- monoclinic Br2 Cl3 F3 [Cm, No. 8]: LDA (remark: doubtful: it relaxed to a cell whose proportions differ from the given one's by over 8%) volume of the conventional unit cell (16 atoms) 313.8 Å³, volume per atom 19.61 Å³
- tetragonal Ge3 Sn1 [P-4m2, No. 115]: LDA volume of the conventional unit cell 98.06 Å³, number of atoms in the cell 4